DFT results

Calculations on PtRhF6 in P-1 (at 300 K) with r2SCAN yield a median free path (heat carriers) of 30 nm, a median speed (heat carriers) of 2.8 km/s and a median lifetime (heat carriers) of 9.6 ps.
With r2SCAN+rVV10, we obtain for As₄Ga₄HgSe in R3m, rhombohedral (T/K = 300) a median free path (heat carriers) of 18 nm, a median speed (heat carriers) of 1.8 km/s and a median lifetime (heat carriers) of 9.6 ps.
Calculations on CdIn₂Se₄ in P4̄2m, tetragonal (T/K = 600) with r2SCAN+rVV10 yield a median free path (heat carriers) of 21 nm, a median speed (heat carriers) of 1.6 km/s and a median lifetime (heat carriers) of 12 ps.
With r2SCAN+U, we obtain for MnO(OH) in Pnma (at 300 K) a median free path (heat carriers) of 48 nm, a median speed (heat carriers) of 3.8 km/s and a median lifetime (heat carriers) of 11 ps.
Calculations on CrCuHfS₄ in Imma, orthorhombic (T/K = 300) with r2SCAN yield a median free path (heat carriers) of 130 nm, a median speed (heat carriers) of 2.5 km/s and a median lifetime (heat carriers) of 50 ps.
Calculations on B₁₂C₂Mg in C2/c, monoclinic (T/K = 600) with r2SCAN yield a median free path (heat carriers) of 27 nm, a median speed (heat carriers) of 7.6 km/s and a median lifetime (heat carriers) of 3.6 ps.
Calculations on monoclinic BiCrO₃ (T/K = 300) with r2SCAN+U yield a median free path (heat carriers) of 38 nm, a median speed (heat carriers) of 2.5 km/s and a median lifetime (heat carriers) of 16 ps.
With r2SCAN, we obtain for Ag₂O₄Te in C2/m, monoclinic (T/K = 300) a median free path (heat carriers) of 7.1 nm, a median speed (heat carriers) of 2.7 km/s and a median lifetime (heat carriers) of 2.5 ps.
With r2SCAN, we obtain for As₂PtSi₃ in P1, triclinic (T/K = 600) a median free path (heat carriers) of 100 nm, a median speed (heat carriers) of 2.9 km/s and a median lifetime (heat carriers) of 31 ps.
With r2SCAN, we obtain for OSc₂Se₂ in C2/m, monoclinic (T/K = 600) a median free path (heat carriers) of 16 nm, a median speed (heat carriers) of 2.6 km/s and a median lifetime (heat carriers) of 5.3 ps.
Calculations on Th3Bi4 in I-43d (at 600 K) with r2SCAN+rVV10 yield a median free path (heat carriers) of 10 nm, a median speed (heat carriers) of 1.6 km/s and a median lifetime (heat carriers) of 7.0 ps.
With r2SCAN, we obtain for B₆Co₂₁Mn₂ in Fm3̄m, cubic (T/K = 600) a median free path (heat carriers) of 11 nm, a median speed (heat carriers) of 3.1 km/s and a median lifetime (heat carriers) of 3.7 ps.
With r2SCAN+rVV10, we obtain for P₂Rb₂Ti in Ibam, orthorhombic (T/K = 300) a median free path (heat carriers) of 9.0 nm, a median speed (heat carriers) of 2.6 km/s and a median lifetime (heat carriers) of 3.1 ps.
Calculations on CaO₄Rh₂ in Pnma, orthorhombic (T/K = 600) with r2SCAN yield a median free path (heat carriers) of 20 nm, a median speed (heat carriers) of 3.7 km/s and a median lifetime (heat carriers) of 4.4 ps.
Calculations on AlFeRhZr in F4̄3m, cubic (T/K = 300) with r2SCAN yield a median free path (heat carriers) of 53 nm, a median speed (heat carriers) of 3.2 km/s and a median lifetime (heat carriers) of 15 ps.
With r2SCAN, we obtain for CaRuO3 in Cmcm (at 300 K) a median free path (heat carriers) of 26 nm, a median speed (heat carriers) of 3.6 km/s and a median lifetime (heat carriers) of 6.6 ps.
With r2SCAN+rVV10, we obtain for Ba₆OP₃ in Cmc2₁, orthorhombic (T/K = 300) a median free path (heat carriers) of 29 nm, a median speed (heat carriers) of 1.5 km/s and a median lifetime (heat carriers) of 14 ps.
With r2SCAN+U, we obtain for BaFeMn₂O₉Si₂ in C2, monoclinic (T/K = 300) a median free path (heat carriers) of 3.9 nm, a median speed (heat carriers) of 2.5 km/s and a median lifetime (heat carriers) of 1.7 ps.
Calculations on NiO₆TiY₂ in P2₁/c, monoclinic (T/K = 300) with r2SCAN+U yield a median free path (heat carriers) of 46 nm, a median speed (heat carriers) of 3.5 km/s and a median lifetime (heat carriers) of 10 ps.
Calculations on AgISe₃ in Pmna, orthorhombic (T/K = 300) with r2SCAN+rVV10 yield a median free path (heat carriers) of 21 nm, a median speed (heat carriers) of 1.1 km/s and a median lifetime (heat carriers) of 17 ps.
Calculations on ZnSnAs2 in P-4m2 (at 300 K) with r2SCAN+rVV10 yield a median free path (heat carriers) of 230 nm, a median speed (heat carriers) of 2.4 km/s and a median lifetime (heat carriers) of 93 ps.
With r2SCAN, we obtain for FeSbSe in P2₁/c, monoclinic (T/K = 600) a median free path (heat carriers) of 41 nm, a median speed (heat carriers) of 3.0 km/s and a median lifetime (heat carriers) of 13 ps.
With r2SCAN, we obtain for MgS in P63mc (at 600 K) a median free path (heat carriers) of 25 nm, a median speed (heat carriers) of 3.2 km/s and a median lifetime (heat carriers) of 6.9 ps.
With r2SCAN, we obtain for GdO₃Sc in Pnma, orthorhombic (T/K = 600) a median free path (heat carriers) of 21 nm, a median speed (heat carriers) of 3.1 km/s and a median lifetime (heat carriers) of 5.0 ps.
With r2SCAN+U, we obtain for CrHfTaO6 in P42nm (at 300 K) a median free path (heat carriers) of 70 nm, a median speed (heat carriers) of 3.2 km/s and a median lifetime (heat carriers) of 18 ps.
Calculations on AsAuO₃ in C2/m, monoclinic (T/K = 600) with r2SCAN yield a median free path (heat carriers) of 22 nm, a median speed (heat carriers) of 3.0 km/s and a median lifetime (heat carriers) of 8.5 ps.
With r2SCAN+rVV10, we obtain for Cs2Cr2USe6 in C2/m (at 300 K) a median free path (heat carriers) of 18 nm, a median speed (heat carriers) of 1.7 km/s and a median lifetime (heat carriers) of 10 ps.
With r2SCAN, we obtain for Zn2Te3O8 in C2/c (at 300 K) a median free path (heat carriers) of 13 nm, a median speed (heat carriers) of 1.9 km/s and a median lifetime (heat carriers) of 6.6 ps.
With r2SCAN+U, we obtain for BaO₈S₂V in R3̄, rhombohedral (T/K = 300) a median free path (heat carriers) of 20 nm, a median speed (heat carriers) of 2.6 km/s and a median lifetime (heat carriers) of 6.6 ps.
Calculations on hcp Al in P63/mmc (at 300 K) with r2SCAN yield a median free path (heat carriers) of 6.6 nm, a median speed (heat carriers) of 3.3 km/s and a median lifetime (heat carriers) of 1.6 ps.
With r2SCAN+U, we obtain for Cr₄O₉V₂ in P3̄c1, trigonal (T/K = 600) a median free path (heat carriers) of 23 nm, a median speed (heat carriers) of 4.1 km/s and a median lifetime (heat carriers) of 4.6 ps.
Calculations on Cu₃Ho₃Sb₄ in I4̄3d, cubic (T/K = 300) with r2SCAN yield a median free path (heat carriers) of 37 nm, a median speed (heat carriers) of 2.2 km/s and a median lifetime (heat carriers) of 16 ps.